| Crystal | Symmetry | Theory | EFG V_zz (Co) [×10²¹ V/m²] | Quadrupole asymmetry parameter for cobalt | Size of the Co NMR quadrupolar coupling C_Q [MHz] | Maximum cobalt nuclear quadrupole resonance (NQR) frequency [MHz] | EFG V_zz (Ti) [×10²¹ V/m²] | Quadrupole asymmetry parameter for titanium |
|---|---|---|---|---|---|---|---|---|
| CoS₄Ti₂ | C2/m | r2SCAN meta-GGA | 2.00 | 0.04 | 20.3 | 4.34 | -2.44 | 0.14 |